r2SCAN+rVV10 gives BaSr₃Ti₂Ge₂O₁₂ in P4/mmm, no. 123 a ρ of 5.95 g/cc, a signed distance to the hull of all other phases (positive above) of 34 meV per atom and an E_coh of 6.00 eV/atom.

r²SCAN gives Ba₃V₂S₈ in I4̄3d, no. 220 a ρ of 3.36 g/cc, a signed distance to the hull of all other phases (positive above) of 14 meV per atom and an E_coh of 4.70 eV/atom.

r²SCAN gives MgBe2Te3 in Cc a ρ of 4.52 g/cc, a signed distance to the hull of all other phases (positive above) of 44 meV per atom and an E_coh of 3.30 eV/atom.

r²SCAN predicts that Be₂GeSiAs₄ in I4̄, no. 82 has a ρ of 4.48 g/cc, a signed distance to the hull of all other phases (positive above) of 0 meV per atom and an E_coh of 3.71 eV/atom.

r²SCAN gives Ag₈Si in I4/mmm, no. 139 a ρ of 9.672 g/cc, a nearest-neighbor distance averaged over all atoms of 2.851 angstrom, a cell length a of 8.649 angstrom, a unit-cell edge length c of 4.090 angstrom and a Si-site bond length averaged over the 12 nearest neighbours of 2.864 angstrom.

HSE predicts that Rb₂CuBrCl₂I in Amm2, no. 38 (remark: not the ground state) has a ρ of 3.223 g/cc, a nearest-neighbor distance averaged over all atoms of 2.685 angstrom, a cell length a of 4.521 angstrom, a b lattice parameter of 11.59 angstrom, a unit-cell edge length c of 10.07 angstrom and a Cu-site bond length averaged over the 4 nearest neighbours of 2.412 angstrom.

r²SCAN predicts that Zr₂Ti₂BiAs in I4mm, no. 107 has a ρ of 7.88 g/cc.

r²SCAN gives Mg₂CdZnS₄ in I4̄2m, no. 121 a ρ of 3.28 g/cc, a signed distance to the hull of all other phases (positive above) of 22 meV per atom and an E_coh of 3.49 eV/atom.

a learned potential predicts that melt-quenched amorphous As₅₉S₄₁ has a mass density of 3.453 g/cc, a total atom concentration of 36.261 atoms/nm³ and a mean coordination number (MCN) of 2.594.

r²SCAN predicts that Cu₂ZnGe₂ in P3̄m1, no. 164 has a ρ of 6.91 g/cc, a signed distance to the hull of all other phases (positive above) of 234 meV per atom, an E_coh of 3.22 eV/atom and an electronic DOS g(EF) of 0.27 per eV per atom.

r²SCAN predicts that Co₁₆ZnSi₁₅ in Fm3̄m, no. 225 has a ρ of 7.05 g/cc, a signed distance to the hull of all other phases (positive above) of 105 meV per atom, an E_coh of 4.95 eV/atom and an electronic DOS g(EF) of 0.12 per eV per atom.

r²SCAN gives YSc₃Mg₄ in P4/mmm, no. 123 a ρ of 2.73 g/cc.